HSE06 gives In2(PCl3)(PF6)2 (R3, no. 146) a calculated least direct gap of 5.37 eV.
r2SCAN gives Ca2Au7Zn2 (C2/m) a states at Fermi level with spin-orbit coupling of 0.35 per eV per atom.